At the an optimally tuned hybrid with spin-orbit coupling level, demicheleite-(Br) (bismuth sulfobromide) in Pnma (after r2SCAN+rVV10 structural relaxation) shows a theoretical band gap of 2.2 eV. When BiSBr (Pnma) is measured, the optical gap is 1.96 eV (optical absorption). At the r²SCAN + spin-orbit coupling level, RuFr2O2F4 in C2/m shows a hole-band spin splitting of 0.00 meV, a spin-splitting parameter α of the valence band of 0.00 eV Å, a spin-orbit-induced spin splitting in the conduction band of 0.00 meV and a spin-splitting parameter α of the conduction band of 0.00 eV Å. According to DFT (r2SCAN), MnRu2Zn in P4/mmm has a bare conduction-electron plasma energy Ep of 4.76 eV, a lowest unscreened intraband plasma energy over electric-field directions of 2.63 eV, a position of the lowest plasmon resonance of 17.78 eV, a −ε1/ε2 at 633 nm of 0.28, an αs (opaque sample) of 35 % and a visible light transmittance of a 10 nm film of 17 %. At the r²SCAN+rVV10 level, TlNaCs2As2 in Ibam shows an effective mass of electrons of 0.70 m_0. According to HSE06 + spin-orbit coupling, conduction-band electrons in CaLiSb in Pnma has a (S²σ/τ)_max at T = 300 K of 14 ×10¹⁰ W/(m K² s), a (S²σ/τ)_max at T = 600 K of 34 ×10¹⁰ W/(m K² s) and a (S²σ/τ)_max at T = 900 K of 57 ×10¹⁰ W/(m K² s). According to r²SCAN+rVV10, Cd3SnSe2Te2 in R3m has a density ρ of 6.947 g cm⁻³, an average nearest-neighbour interatomic distance of 2.929 Å, a lattice constant a of 4.197 Å, a cell length c of 40.86 Å and a first-shell ⟨d⟩ at the Cd site of 2.934 Å. According to DFT (r2SCAN), Ga5PdIr4 in P4/mmm has a bulk modulus B of 220 GPa. According to DFT (r2SCAN), IrRh3Y2 in R-3m has a stiffness matrix element C11 of 282 GPa, a stiffness matrix element C12 of 125 GPa, a stiffness matrix element C13 of 122 GPa, a stiffness matrix element C33 of 304 GPa, a stiffness matrix element C44 of 66.4 GPa and a stiffness matrix element C14 of 17.1 GPa. At the rev-vdW-DF2 level, α-potassium ytterbium tungstate shows a net magnetization of 0.1 μB per atom. According to DFT (r2SCAN), Ga4V2Zr in I4/mmm has a largest sphere-integrated spin magnetisation of 1.43 Bohr magnetons. At the r²SCAN with HSE06 band edges level, the Li(Mg) defect in Mg5Se4S in Immm (Wyck. 2a, frac. coords. 0 0 0, most defect-favoring growth limit) (remark: further charges may be stable) shows a defect formation enthalpy with the Fermi energy at midgap of -0.35 eV. According to hybrid DFT (HSE06), Ba2B10O17 in P-1 has a theoretical min. direct gap of 7.72 eV and a theoretical Eg^SOC of 7.63 eV.